Calculated properties

Compound & Space group & System & Theory & Result \\
\hline
TaWCSe2 & P3m1 & - & rVV10 & frequency of the lowest Γ-point optical mode (negative values denote imaginary frequencies) 100.2 1/cm \\
CsNa2Be6(BO3)5 & C2 & at 300 K & r²SCAN & κ$_L$ 1.7 W m-1 K-1; isotopically pure lattice thermal conductivity 1.7 W m-1 K-1; lattice contribution to the thermal conductivity with 100 nm grains 1.7 W m-1 K-1; lattice thermal diffusivity 0.81 mm²/s; constant-volume volumetric heat capacity ρc_v 2.10 MJ/(m³ K) \\
Ba3Fe3NbSi2O14 & P321 & - & HSE06 & theoretical VBM–CBM gap 4.02 eV \\
YCo$_2$P$_2$ & I4/mmm, tetragonal & - & r²SCAN & elastic modulus c$_{11}$ 317 GPa; elastic modulus c$_{12}$ 69.4 GPa; elastic modulus c$_{13}$ 96.1 GPa; elastic modulus c$_{33}$ 245 GPa; elastic modulus c$_{44}$ 123 GPa; elastic modulus c$_{66}$ 106 GPa \\